r2SCAN+rVV10 with HSE06 band edges run on cubic Cs2TeBr6(100) on a tetragonal BaO2(001) substrate finished: band offset VBM(Cs2TeBr6) − VBM(BaO2) = 0.119 eV, band offset CBM(Cs2TeBr6) − CBM(BaO2) = -1.30 eV
r2SCAN run on monoclinic Sr3Al2P4 (C2/c), at 600 kelvin finished: phonon frequency below which 50% of the heat is carried = 42 1/cm, phonon frequency below which 90% of the heat is carried = 123 1/cm
r2SCAN run on YZrTi (Pmmn) finished: ħω_p = 1.04 eV, r.m.s. Fermi speed = 1.94 ×10⁵ m/s, product of resistivity and mean free path = 100 ×10⁻¹⁶ Ω m², lowest free-carrier plasma energy = 0.83 eV, maximum Drude plasma frequency = 1.24 eV, ρλ along the most favorable axis = 85.9 ×10⁻¹⁶ Ω m²
r2SCAN run on monoclinic VNi4Ir (C2/m) finished: C44 = 96.8 GPa, C55 = 89.5 GPa, C66 = 114 GPa, C15 = 45.8 GPa, C25 = -34.0 GPa, C35 = 0.9 GPa
r2SCAN run on monoclinic LiCmP4O12 (C2/c) finished: mean Bader charge on lithium atoms = 0.91 e, average QTAIM charge on Cm = 2.34 e, mean Bader charge on phosphorus atoms = 3.88 e, mean Bader charge on oxygen atoms = -1.57 e
HSE06 run on alpha-quartz SiO2 (P3221), Zn on Si's site finished: emission FWHM at 300 K for electron capture in charge state -1 = 0.73 eV
r2SCAN run on Sr2PdSn6 (P-3m1), 119Sn Mössbauer spectrum finished: Sn isomer shift relative to CaSnO3 or SnO2 = 2.33 mm/s, quadrupole splitting (QS) at the Sn site = 0.84 mm/s, tin electric field gradient (Vzz) = -9.18 ×10²¹ V/m², quadrupole asymmetry parameter for tin = 0.83
LDA run on cubic BN (F-43m), +2% strain applied along the [001] axis finished: calculated bandgap energy = 4.2 eV; vs expt.: unstrained BN (cubic, F-43m): band gap = 6.4 eV
r2SCAN+rVV10 run on W2TeSe3 (P-6m2) finished: selenium 4p occupation number per atom = 4.3, centre of gravity of the occupied Se 4p states with respect to the top of the valence band = -4.00 eV
r2SCAN+rVV10 run on tetragonal K2ThI2Br4 (I4/mmm) finished: E_above_hull = 55 meV atom⁻¹, cohesive energy Ec = 3.69 eV atom⁻¹, mass density = 4.15 g/cm³, ΔHf (incl. SOC) = -1.791 eV atom⁻¹
r2SCAN run on triclinic Sc6P2As3Sb (P-1), silicon incorporated on the arsenic sublattice (Si_As) (site 1 of 2), 1 in every 9 substituted finished: substitutional energy = 2.3 eV
r2SCAN+rVV10 shifted to the HSE06 gap run on orthorhombic RbKTe (Pnma) finished: a-axis refractive index at 589 nm = 2.11, n (E ∥ b, λ = 589 nm) = 2.10, real part of the refractive index for E ∥ c at 589 nm = 2.12
PET-OMat-S (machine-learned potential) run on orthorhombic BaPdAgBiSb (Pma2), under 4.5 GPa pressure finished: mean atomic volume = 25 Å^3/atom
r2SCAN+rVV10 run on non-crystalline AlTeOx (Al:Te = 42:58) (remark: a learned potential made the glass) finished: harmonic cV at 500 K = 0.535 J/(g K), harmonic cV at 600 K = 0.555 J/(g K)
r2SCAN run on rhombohedral K2RuW3O12 (R-3m) finished: average atomic basin volume of potassium from Bader analysis = 24.0 Å^3, average atomic basin volume of ruthenium from Bader analysis = 10.4 Å^3, average atomic basin volume of tungsten from Bader analysis = 8.6 Å^3, average atomic basin volume of oxygen from Bader analysis = 15.0 Å^3
r2SCAN+rVV10 run on orthorhombic TeS7Br2 (Pnma) finished: average atomic basin volume of tellurium from Bader analysis = 25.6 Å^3, average atomic basin volume of sulfur from Bader analysis = 25.8 Å^3, average atomic basin volume of bromine from Bader analysis = 34.7 Å^3